WAlB (tungsten aluminium boride) [#63] | r2SCAN+rVV10 | theoretical density 10.69 g/cm3 | energy above the lowest-energy combination of other phases -32 meV atom⁻¹ | crystal binding energy relative to isolated atoms 6.47 eV per atom | density of states at the Fermi level 0.19 per eV per atom